Computed values

r²SCAN predicts that Ac2CdO4 [P21/c] has a unit-cell volume of 249.6 Å³ and a number of formula units Z of 2.
r²SCANh gives IrTa7Nb7ReO40 [P1] a cell volume (Z = 1) of 991.8 Å³ and a volume per atom of 17.71 Å³.